r2SCAN gives CaFePdSi2 (space group I-4m2) an E_f of -0.5 eV atom⁻¹.